Calculated properties

| crystal | space group | theory | remark | magnetic moment [μB per formula unit] |
|---|---|---|---|---|
| CoPt2 | #139 | HSE03 | - | 2.70 |
| Cu3EuO7Sr2 | #47 | r2SCAN | - | 0.00 |
| Cu4S3 | P63/m | PBEsol | - | 0.00 |
| N2SrU | #166 | r2SCAN | - | 0.00 |
| ScZr4Ti3Fe16 | R3m | r2SCAN | - | 27.55 |
| PdSiTe2 | #122 | HSE06+D3 | - | 0.00 |
| Cl4CsNaZn | #82 | r2SCANh | - | 0.00 |
| O32PbZr15 | #1 | r2SCAN | - | 0.00 |
| NaZr5N7 | Cmcm | r2SCAN | - | 0.00 |
| CrF6K2Li | #225 | r2SCAN | other calculations of this phase find no net moment | 3.0 |
| SnTe4V | #10 | optB86b-vdW | - | 0.00 |
| Ca3S4Yb | #221 | r2SCAN | - | 0.00 |
| F6TiZr | #225 | r2SCANh | - | 0.00 |
| FLi4O4P | #2 | r2SCAN | - | 0.00 |
| Ag3BaP | #143 | r2SCAN | - | 0.00 |
| B2Os2Y | #70 | PBE | - | 0.00 |